Calculated properties

HSE06 run on ZnAu2F8 in P21/c finished: ion-clamped dielectric constant = 2.63, refractive index = 1.62, double refraction = 0.197, reflectivity below the band gap = 0.056, electronic polarizability αe = 12.9 Å³ per formula unit
r2SCAN and HSE06 run on Cu2Ba3O5 in Immm finished: ion-clamped dielectric constant = 4.72, phonon contribution to the static permittivity = 10.4, refractive index = 2.17, double refraction = 0.414, reflectivity below the band gap = 0.137, electronic polarizability αe = 21.5 Å³ per formula unit